Task: estimate the r2SCAN+rVV10 result for I-42d ZnSnP2(110) on F-43m ScPdSb(110).
Answer: work of separation W_sep 1.42 J m⁻², shortest interatomic distance across the interface 2.49 Å and interface dipole potential 0.88 eV